Compound	Space group	Theory	Unit cell volume (24 atoms) [Å³]
orthorhombic HfNbSi$_{4}$	F222, orthorhombic	PBE	369.7